Calculated properties

Calculations on BaCaS2 (space group P63/mmc) with r2SCAN yield a unit-cell volume (8 atoms) of 220.3 Å³ and a volume per atom of 27.54 Å³.
Calculations on Ag2HgIBr3 (space group Cm) with r2SCAN+rVV10 yield a volume of the conventional unit cell of 394.5 Å³ and a number of formula units Z of 2.
With SevenNet-0 (machine-learned potential), we obtain for VPt2NiSi2 (space group Pmc21) a unit-cell volume of 165.5 Å³, a number of atoms in the cell of 12 and a volume per atom of 13.79 Å³.
Calculations on ZnGa2GeO6 (space group R3) with sX-LDA yield a unit cell volume (hexagonal axes) of 278.0 Å³ and a number of atoms in the cell of 30.
Calculations on RhCu2Al4 (space group R-3m) with r2SCAN+SOC yield a unit cell volume (hexagonal axes, 21 atoms) of 299.7 Å³.
With LDA, we obtain for CuAsS (space group P-3m1) a unit cell volume of 110.9 Å³ and a number of atoms in the cell of 6.
With PET-MAD-S 1.6 (machine-learned potential), we obtain for Cu6Al2B (space group Fm-3m) a cell volume V of 427.4 Å³ and a number of formula units Z of 4.
With r2SCAN, we obtain for ScMoC2 (space group R3m) a cell volume V (hexagonal axes) of 136.0 Å³ and a number of formula units Z of 3.